compound, space group, system, theory, surface ionization potential [eV]
Ca₃Cu₂O₅(110) surface, "Immm, no. 71", "top layer a half-occupied layer of O, then Ca₃Cu₂O₃, from the bulk band edges", r²SCAN, 4.9
Bi₂Se₃(0001) surface, "R3̄m, no. 166", -, r2SCAN+rVV10, 5.9
Ca₂PdO₄(110) surface, "Pbam, no. 55", -, r²SCAN, 2.4
ZnGa₂SiAs₄(101) surface, "I4̄2m, no. 121", "top layer a half-occupied layer of Zn, then As, from the bulk band edges", HSE, 5.1